Within LAK, CrRhNi2 in F222 (+2.4% biaxial strain in the (001) plane) is found to have a D(E) averaged from about 0.4 eV below to about 0.4 eV above E<sub>F</sub> of 0.972 states/eV per atom, an electron spin polarization in an energy window around E<sub>F</sub> of -28.64 % and a largest atomic spin magnetic moment of 3.110 μB.
Na<sub>2</sub>MnCr<sub>2</sub>O<sub>6</sub> in C2/m was studied in r2SCAN+U, where its formation energy per atom equals -2.2 eV/atom.
Ru<sub>2</sub>Al in Cmcm was studied in r²SCAN, where its elastic stiffness constant C<sub>44</sub> equals 97.2 GPa, its elastic stiffness constant C<sub>55</sub> equals 165 GPa and its elastic stiffness constant C<sub>66</sub> equals 183 GPa.
Within HSE06, Sn on In's site next to a vacancy of In in bixbyite In2O3 in Ia-3 (remark: shallow levels aren't counted) is found to have a lowest stable net charge of -2 e.
Within r²SCAN, calcium magnesium oxide in Pmmn is found to have a ρ<sub>calc</sub> of 3.46 g/cm³, an E<sub>hull</sub> (compound itself excluded from the hull) of 95 meV atom⁻¹ and a cohesive energy of 5.37 eV/atom.
Hf<sub>2</sub>Ta<sub>4</sub>Si<sub>3</sub>Ge in Amm2 was studied in MS2, where its D(E) averaged from about 0.4 eV below to about 0.4 eV above E<sub>F</sub> equals 0.302 states/eV per atom.
Co<sub>4</sub>MnSe<sub>8</sub> in F-43m was studied in r²SCAN (remark: without LO-TO splitting), where its highest-frequency Γ mode without LO–TO splitting equals 274 cm^-1.
Within r²SCAN, O-site S (S(O)) in O₀.₅₇₁₄In₀.₁₄₂₉Ga₀.₁₄₂₉Zn₀.₁₄₂₉ glass (site-averaged, E_F at the VBM, relative to orthorhombic S₈ and O₂ molecules) (remark: the same calculation in HSE06 failed its lab check; a learned potential made the glass; only 1 of 6 sites gave a value) is found to have an E<sub>f</sub> (q = -1) of 4.36 eV.
FeMnNi<sub>3</sub> in Cmcm (pressure: 2.5 GPa) was studied in GGA-PBEsol (remark: doubtful: it relaxed to a cell whose proportions differ from the given one's by over 8%), where its net magnetic moment μ equals 1.1 μB/atom.
a Fm-3m Ag(100)/Fm-3m KH(100) stack was studied in r2SCAN+rVV10 with HSE06 band edges (remark: this method failed a lab check: a barrier's change between two metals on one substrate), where its n-SBH equals 0.656 eV and its p-SBH equals 3.85 eV.
Within r2SCAN+U, Mg<sub>2</sub>MnVO<sub>6</sub> in P1 is found to have a theoretical E<sub>g</sub> of 0.7 eV.
Within r²SCAN, Mg<sub>4</sub>Ag<sub>5</sub>Ga<sub>2</sub> in P2/m is found to have a cell volume per atom of 18 Å³/atom.
Within r2SCAN+U, Rb<sub>2</sub>CuNiCl<sub>6</sub> in I4/mmm is found to have a distance between the nearest copper and chlorine atoms of 2.30 Å, a distance between the nearest nickel and chlorine atoms of 2.30 Å and a distance between the nearest rubidium and chlorine atoms of 3.41 Å.
Within r²SCAN, W<sub>3</sub>NiB<sub>3</sub> in Cmcm is found to have an ε<sub>2</sub>^inter(0.5 eV) of 57, an ε<sub>2</sub>^inter(0.75 eV) of 55, an ε<sub>2</sub>^inter(1 eV) of 47, an ε<sub>2</sub>^inter(1.25 eV) of 34, an ε<sub>2</sub>^inter(1.5 eV) of 29 and an ε<sub>2</sub>^inter(2 eV) of 26.
Within r2SCAN+rVV10 shifted to the HSE06 gap, Pa6NCl15 in Im-3m is found to have a long-wavelength limit of the optical refractive index n<sub>∞</sub> of 2.68, a high-frequency dielectric constant ε<sub>∞</sub> of 7.16, a refractive index n (λ = 589 nm) of 2.00, a photon energy at which the direct absorption coefficient reaches 1 μm⁻¹ of 1.17 eV, a theoretical excess of the optical onset over the energy gap of 0.19 eV and a photon energy at which the direct absorption coefficient reaches 10 μm⁻¹ of 1.55 eV.
Ni<sub>2</sub>PdPtSi<sub>2</sub> in P4mm was studied in r²SCAN, where its formation energy per atom equals -0.7 eV/atom.
Within r2SCAN with spin–orbit coupling, BaLaCuSe2S in Cmcm is found to have a S (undoped, τ ∝ 1/DOS, 900 K) of -774 μV K⁻¹.
Within r²SCAN, Ag<sub>8</sub>Zn<sub>2</sub>Sn in C2/m is found to have a DOS(E<sub>F</sub>) of 0.24 per eV per atom.
Zr<sub>6</sub>RuIn in R-3 was studied in r²SCAN, where its free-carrier plasma frequency equals 2.98 eV, its Fermi velocity v<sub>F</sub> (rms) equals 2.68 ×10⁵ m/s, its λ × ρ<sub>0</sub> equals 16.3 ×10⁻¹⁶ Ω m², its lowest plasma frequency ω<sub>p</sub> equals 2.52 eV, its Drude plasma energy (maximum over directions) equals 3.18 eV and its best-axis ρλ equals 14.7 ×10⁻¹⁶ Ω m².
Sr<sub>4</sub>SnTe<sub>5</sub> in I4/mmm was studied in r2SCAN+rVV10, where its Sn 5s orbital occupancy per atom equals 1.9, its VBM-referenced center of mass of the occupied Sn 5s partial DOS equals -5.96 eV, its Sn 5p orbital occupancy per atom equals 1.8, its Te 5s orbital occupancy per atom equals 1.8, its VBM-referenced center of mass of the occupied Te 5s partial DOS equals -10.48 eV and its Te 5p orbital occupancy per atom equals 5.2.
Within r2SCAN with HSE06 band edges, a tantalum vacancy in LaTa<sub>3</sub>O<sub>9</sub> in Pnma (at (0, 0, 0), Wyckoff 4a) is found to have a charge-state transition level (+3/+2) referenced to the VBM of 0.56 eV, a charge-state transition level (+3/+2) under the CBM of 3.74 eV, a charge-state transition level (0/-1) referenced to the VBM of 1.52 eV, a charge-state transition level (0/-1) under the CBM of 2.78 eV, a charge-state transition level (-1/-5) referenced to the VBM of 1.82 eV and a charge-state transition level (-1/-5) under the CBM of 2.48 eV.
La<sub>3</sub>Cu<sub>2</sub>Zn<sub>7</sub> in R-3m was studied in r²SCAN, where its Zn 3d orbital occupancy per atom equals 10 and its centre of gravity of the occupied Zn 3d states with respect to the Fermi energy equals -7.28 eV.
ordered Mg<sub>0.5</sub>Zn<sub>0.5</sub>S in P-4m2 was studied in Boltzmann equation in r2SCAN, where its proportion of κ<sub>L</sub> due to wave-like phonon tunnelling at 300 K (Boltzmann equation, r2SCAN) equals 0.53 %, its ratio of κ<sub>L</sub> in the most conductive direction to that in the least conductive at 300 K (Boltzmann transport, r²SCAN) equals 1.26, its lattice thermal conductivity along the least conductive direction at 300 K (BTE, r2SCAN) equals 15.03 W/(m·K), its mean relative phonon linewidth at 300 K (BTE, r2SCAN) equals 0.96 % and its average κ<sub>L</sub> (r2SCAN, 300 K) equals 17.6 W/(m·K).
YScCu<sub>2</sub>Ga<sub>2</sub> in P-3m1 was studied in r²SCAN, where its Re ε<sub>r</sub> at 633 nm wavelength equals -6.7 and its dielectric loss factor ε″ at 633 nm wavelength equals 13.